First-principles data

crystal, space group, system, method, remark, result
Cd2Tm, #191, "(10-11)-oriented surface, outermost layer Cd, subsurface Tm", DFT (r2SCAN), -, "surface relaxation Δz of the outer Cd atoms (relative to the slab center, outward positive) -0.15 angstrom"
amorphous Zn0.62In0.2Ga0.13Sn0.05Ox, -, -, r²SCAN+rVV10, a learned potential made the glass, density 5.929 g/cm³; Young's modulus 102.346 GPa; ⟨CN_cation⟩ 4.608; mean bond distance 2.023 angstrom; formation energy -1.682 eV per atom
Ge5Si10C, #156, -1% biaxial strain in the (0001) plane, GFN1-xTB (tight binding), -, volume per atom 21.1 Å³ per atom
Zr3SnO4F6, Fm-3m, -, DFT (r2SCAN), -, (V_xx − V_yy)/V_zz at the O site 0.00; magnitude of the O quadrupole coupling constant 1.06 MHz; highest O NQR frequency 0.318 MHz; EFG tensor eigenvalue V_zz for F 8.39 ×10²¹ V/m²; (V_xx − V_yy)/V_zz at the F site 0.09
BeCdS2, #33, (210)-oriented surface, r²SCAN+rVV10, -, γ_surf 0.64 J m-2
Fe2TmGe2, #139, -, DFT (r2SCAN), -, average QTAIM charge of Tm 1.62 e; average QTAIM charge of Fe 0.17 e; average QTAIM charge of Ge -0.98 e
MnW4, #87, -, DFT (r2SCAN), -, formation energy from the elements 0.14 eV per atom
GaY5S5, #12, -, DFT (r2SCAN), -, real part of the relative permittivity at 633 nm 4.2; absorptive part ε_2 of the complex permittivity for 633 nm light 4.7
ZnPd6Cr, #123, -, DFT (r2SCAN), -, elastic constant C11 210 GPa; elastic constant C12 148 GPa; elastic constant C13 149 GPa; elastic constant C33 207 GPa; elastic constant C44 79.9 GPa; elastic constant C66 78.2 GPa
TiO2(100) (P42/mnm) grown on tetragonal ThOTe(001), -, -, r²SCAN+rVV10 with HSE06 band edges, -, band offset VBM(film) − VBM(substrate) -2.78 eV; band offset CBM(film) − CBM(substrate) 0.0538 eV
FeCoB, Fmmm, "(010) surface, ending in half a plane of Fe over 2 Co", DFT (r2SCAN), -, vacuum work function 4.23 eV
URhGa5, P4/mmm, -, optB86b-vdW, -, calculated VBM–CBM gap 0.00 eV
BaMg2P2, P-3m1, -, derived from diffusion Monte Carlo on cohesion (with LDA's fixed nodes) and from the RPA on formation and cohesion (on r²SCAN's orbitals), -, RPA underbinding in the cohesive energy 0.08 eV per atom
Ir2SrO6, #162, -, DFT (r2SCAN), -, energy offset ΔE to the next same-spin valence band 0.00 eV
TaNaSiO5, #15, -, DFT (r2SCAN), -, magnitude of the Ta quadrupole coupling constant 1665 MHz; highest Ta NQR frequency 338 MHz; EFG tensor eigenvalue V_zz for Si -0.78 ×10²¹ V/m²; (V_xx − V_yy)/V_zz at the Si site 0.17
Sn2Al3RuSc3, #189, "W-on-Sc substitution (WSc), 1 in 9", PET-MAD-S 1.6 (machine-learned potential), -, substitution energy 3.40 eV
Pb3GeSe4, #166, on the lattice of Pb3SnSe4, DFT (r2SCAN), -, calculated VBM–CBM gap 0.57 eV
Na4Ga3Si3O12Br, P-43n, -, DFT (r2SCAN), -, main Raman peak position 470 cm^-1; percent area of the most intense Raman band 62; Raman efficiency dS/dΩ of the most intense line 42 ×10⁻⁹ per cm per sr; sum of the scattering efficiencies of all Raman lines 68 ×10⁻⁹ per cm per sr; average high-frequency dielectric constant ε_∞ 2.38
Ni2YbGe2, #139, -, DFT (r2SCAN), -, number of 4s electrons per germanium atom in filled states 1.3; normalized first moment of the occupied Ge 4s projected density of states about E_F -9.35 eV; number of 4p electrons per germanium atom in filled states 3.0; normalized first moment of the occupied Ge 4p projected density of states about E_F -3.56 eV
V3SeI3Br4, #1, -, r²SCAN+U+rVV10, -, formation energy relative to the convex hull 70 meV atom⁻¹; density 4.90 g/cm³; formation energy with SOC -0.795 eV per atom
Ba2OS, #36, -, r²SCAN+rVV10 shifted to the HSE06 gap, -, refractive index extrapolated to infinite wavelength 1.99; high-frequency relative permittivity 3.97; n at 589 nm 2.07; Δn(λ → ∞) 0.025; birefringence at a wavelength of 589 nm 0.039; Abbe number V_d 17
NbLa3O7, #63, electrons in the conduction band, HSE06+SOC, -, absolute Seebeck coefficient S(T = 600 K) at doping level N = 1e+18 cm⁻³ -731 μV K⁻¹; absolute Seebeck coefficient S(T = 600 K) at doping level N = 1e+19 cm⁻³ -532 μV K⁻¹; absolute Seebeck coefficient S(T = 600 K) at doping level N = 1e+20 cm⁻³ -334 μV K⁻¹; absolute Seebeck coefficient S(T = 600 K) at doping level N = 1e+21 cm⁻³ -134 μV K⁻¹
In4Pd3RhSr2, #115, -, DFT (r2SCAN), -, absorption cross section per unit volume of a small sphere in water from 400 to 700 nm 32 μm²/μm³; absorption cross section per unit volume of a small sphere in water from 700 to 1350 nm 4.3 μm²/μm³
BiSc3Te2, Immm, -, r²SCAN+rVV10, -, bulk modulus 68 GPa
Sb2CrO2S3, #139, -, HISS, -, total magnetic moment per atom 0.27 Bohr magnetons per atom
trigonal BaSb2O6(10-11) covered by cubic Ir(110), -, -, r²SCAN+rVV10, -, closest atomic contact across the interface 1.96 angstrom; dipole potential step across the interface 0.46 eV
Ag2BaSiSeS3, #1, -, DFT (r2SCAN), without LO-TO splitting, highest-frequency Γ mode without LO–TO splitting 510 cm^-1
orthorhombic K2PtS2(011) covered by hexagonal PtSb(10-11), -, -, r²SCAN+rVV10, this method failed a lab check: work of separation, work of separation 0.838 J m-2
Ni7Ge2Si, #139, -, DFT (r2SCAN), -, absorption cross section per unit volume of a small sphere in water from 400 to 700 nm 21 μm²/μm³; absorption cross section per unit volume of a small sphere in water from 700 to 1350 nm 3.9 μm²/μm³
Ba6P2SBr2, #12, -, r²SCAN+rVV10, -, plasma frequency 1.73 eV; root-mean-square Fermi velocity 3.22 ×10⁵ m/s; figure of merit ρ_0λ 55.2 ×10⁻¹⁶ Ω m²; lowest plasma frequency ω_p 1.51 eV; largest principal value of ω_p 1.96 eV; ρλ along the most favorable axis 42.9 ×10⁻¹⁶ Ω m²
SnNiLa2N, #11, -, DFT (r2SCAN), -, CIELAB lightness L* 69; CIE a* 3; CIELAB b* 2; chroma in the CIE L*a*b* colour space 3
potassium tetrachlorogallate, #62, -, r²SCAN+rVV10, -, b-axis hole effective mass 2.1 m_e; hole eff. mass (c direction) 38 m_e; hole effective mass along a 43 m_e